DFT results

With strained cells' levels (r2SCAN, without spin-orbit coupling), we obtain for CaHgCd2Se4 [I-42m] an electron deformation potential of 3.3 eV.
Calculations on KNaGa2BiSb7 [Pmn21] (temperature: 600, bands: hse06, carriers: electrons, doping: 19) with strained cells' levels (r2SCAN, without spin-orbit coupling) yield an electron deformation potential of 3.6 eV.